{"compound": "PbCd₂Se₃", "space_group": "C2/c, #15", "system": "(010) slab, 18.5 Å film", "method": "HSE06", "calculated bandgap energy [eV]": 1.02}
{"compound": "MgZnMoO₄", "space_group": "Imma, #74", "method": "r2SCAN+U", "remark": "has imaginary modes", "frequency of the most unstable phonon mode [cm-1]": -423, "ω_max [cm-1]": 733, "highest zone-centre LO frequency [cm-1]": 733}
{"compound": "Rb2KInF6", "space_group": "I4/m", "method": "r2SCAN", "energy above the ground-state hull [meV per atom]": 0.0, "E_coh per atom [eV per atom]": 4.00, "volumetric mass density [g/cc]": 3.90}
{"compound": "Pt₅AlP", "space_group": "P4/mmm, #123", "method": "HSE06+SOC", "ratio of a-axis electrical conductivity to relaxation time at 300 K without doping [×10¹⁸ per Ω m s]": 160, "ratio of a-axis electrical conductivity to relaxation time at 600 K without doping [×10¹⁸ per Ω m s]": 160, "ratio of a-axis electrical conductivity to relaxation time at 900 K without doping [×10¹⁸ per Ω m s]": 170, "intrinsic σ/τ along c at 300 K [×10¹⁸ per Ω m s]": 260, "intrinsic σ/τ along c at 600 K [×10¹⁸ per Ω m s]": 260, "intrinsic σ/τ along c at 900 K [×10¹⁸ per Ω m s]": 260}
{"compound": "Cr₃O₈", "space_group": "Pnnm, #58", "method": "r2SCAN+U", "TC [K]": 36, "mean-field transition temperature TMF [K]": 46, "Curie-Weiss temperature θCW [K]": 46, "energy width of the spin-wave spectrum [meV]": 23, "Dsw [meV Å²]": 68, "exchange stiffness parameter [pJ/m]": 0.36}
{"compound": "LaIrAl4", "space_group": "Cmcm", "method": "r2SCAN", "remark": "metallic, and in good metals electrons carry most of the heat", "bulk/shear modulus ratio": 1.54, "vl [km s⁻¹]": 5.19, "shear wave velocity [km s⁻¹]": 3.06, "average sound speed v_avg [km s⁻¹]": 3.39, "Debye temperature TD [K]": 375, "minimum lattice contribution to the thermal conductivity [W m⁻¹ K⁻¹]": 0.87}
{"compound": "TaFe₄", "space_group": "I4/m, #87", "method": "r2SCAN", "Ta-site Vzz [×10²¹ V/m²]": 3.09, "EFG asymmetry parameter η at the Ta site": 0.00, "absolute value of eQV_zz/h at the tantalum nucleus [MHz]": 237, "position of the highest-frequency peak in the tantalum NQR spectrum [MHz]": 50.8, "Fe-site Vzz [×10²¹ V/m²]": 0.58, "EFG asymmetry parameter η at the Fe site": 0.21}
{"compound": "orthorhombic Ir₃Si₄(100)/orthorhombic InS(101)", "method": "r2SCAN+rVV10 with HSE06 band edges", "remark": "this method failed a lab check: a barrier's change between two metals on one substrate", "n-type barrier height [eV]": 0.26, "p-type barrier height [eV]": 1.63}